With DFT-r2SCAN, we obtain for Mn2Pd3CuIn2 [R3m] a mean Bader charge on manganese atoms of 0.81 e, a mean Bader charge on palladium atoms of -0.77 e, a mean Bader charge on copper atoms of -0.28 e and a mean Bader charge on indium atoms of 0.48 e.

With DFT-r2SCAN, we obtain for β-silver orthovanadate a mean Bader charge on silver atoms of 0.69 e, a mean Bader charge on vanadium atoms of 2.22 e and a mean Bader charge on oxygen atoms of -1.07 e.

With DFT-r2SCAN, we obtain for CaN2Sn [I-42d] a mean Bader charge on calcium atoms of 1.51 e, a mean Bader charge on tin atoms of 1.94 e and a mean Bader charge on nitrogen atoms of -1.72 e.

With r2SCAN+rVV10, we obtain for BiCl6RbSr [P-31c] a mean Bader charge on rubidium atoms of 0.88 e, a mean Bader charge on strontium atoms of 1.63 e, a mean Bader charge on bismuth atoms of 1.77 e and a mean Bader charge on chlorine atoms of -0.71 e.

With DFT-r2SCAN, we obtain for LaPPd [P63/mmc] a mean Bader charge on lanthanum atoms of 1.67 e, a mean Bader charge on palladium atoms of -0.60 e and a mean Bader charge on phosphorus atoms of -1.06 e.

Calculations on Al2Au2Zr [P4/nmm] with DFT-r2SCAN yield a mean Bader charge on zirconium atoms of 1.61 e, a mean Bader charge on gold atoms of -2.60 e and a mean Bader charge on aluminum atoms of 1.79 e.

Calculations on β-GeN2Sr2 with DFT-r2SCAN yield a mean Bader charge on strontium atoms of 1.46 e, a mean Bader charge on germanium atoms of 0.61 e and a mean Bader charge on nitrogen atoms of -1.76 e.

With DFT-r2SCAN, we obtain for AlCa2O6V [C2/m] a mean Bader charge on calcium atoms of 1.61 e, a mean Bader charge on aluminum atoms of 2.60 e, a mean Bader charge on vanadium atoms of 2.39 e and a mean Bader charge on oxygen atoms of -1.37 e.

Calculations on Al3Mo [Immm] with DFT-r2SCAN yield a mean Bader charge on molybdenum atoms of -2.27 e and a mean Bader charge on aluminum atoms of 0.76 e.

With r2SCAN+rVV10, we obtain for MnPdSb6 [C2/m] a mean Bader charge on manganese atoms of 0.53 e, a mean Bader charge on palladium atoms of -0.52 e and a mean Bader charge on antimony atoms of 0.00 e.

With DFT-r2SCAN, we obtain for BaO24Si7Yb6 [P21/m] a mean Bader charge on barium atoms of 1.67 e, a mean Bader charge on ytterbium atoms of 2.23 e, a mean Bader charge on silicon atoms of 3.33 e and a mean Bader charge on oxygen atoms of -1.60 e.

Calculations on AuGa4Pt2 [C2/m] with DFT-r2SCAN yield a mean Bader charge on platinum atoms of -1.12 e, a mean Bader charge on gold atoms of -0.61 e and a mean Bader charge on gallium atoms of 0.71 e.

With DFT-r2SCAN, we obtain for Cs2Sn2Ge2O7 [P-3m1] a mean Bader charge on cesium atoms of 0.87 e, a mean Bader charge on tin atoms of 1.34 e, a mean Bader charge on germanium atoms of 2.48 e and a mean Bader charge on oxygen atoms of -1.34 e.

With r2SCAN+rVV10, we obtain for AgP2Se6Sn [C2] a mean Bader charge on silver atoms of 0.37 e, a mean Bader charge on tin atoms of 1.08 e, a mean Bader charge on phosphorus atoms of 0.43 e and a mean Bader charge on selenium atoms of -0.38 e.

Calculations on Co3Ge5Ho2 [C2/c] with DFT-r2SCAN yield a mean Bader charge on holmium atoms of 1.61 e, a mean Bader charge on cobalt atoms of -0.40 e and a mean Bader charge on germanium atoms of -0.41 e.

Calculations on La6Ir3Sn [P21/m] with DFT-r2SCAN yield a mean Bader charge on lanthanum atoms of 1.29 e, a mean Bader charge on iridium atoms of -2.01 e and a mean Bader charge on tin atoms of -1.71 e.

With DFT-r2SCAN, we obtain for In3RuY4 [P4/mmm] a mean Bader charge on yttrium atoms of 1.45 e, a mean Bader charge on ruthenium atoms of -1.92 e and a mean Bader charge on indium atoms of -1.29 e.

Calculations on monazite-type calcium sulfate [P21/c] with DFT-r2SCAN yield a mean Bader charge on calcium atoms of 1.70 e, a mean Bader charge on sulfur atoms of 4.09 e and a mean Bader charge on oxygen atoms of -1.45 e.

With DFT-r2SCAN, we obtain for AgBaIn2 [R-3m] a mean Bader charge on barium atoms of 1.25 e, a mean Bader charge on silver atoms of -0.56 e and a mean Bader charge on indium atoms of -0.35 e.

Calculations on La3Ti2O4N3 [Immm] with DFT-r2SCAN yield a mean Bader charge on lanthanum atoms of 2.03 e, a mean Bader charge on titanium atoms of 2.16 e, a mean Bader charge on oxygen atoms of -1.37 e and a mean Bader charge on nitrogen atoms of -1.65 e.

Calculations on AlFeMn [I4mm] with DFT-r2SCAN yield a mean Bader charge on manganese atoms of -0.10 e, a mean Bader charge on iron atoms of -0.86 e and a mean Bader charge on aluminum atoms of 0.96 e.

Calculations on N3Ti4 [I4/mmm] with DFT-r2SCAN yield a mean Bader charge on titanium atoms of 1.43 e and a mean Bader charge on nitrogen atoms of -1.91 e.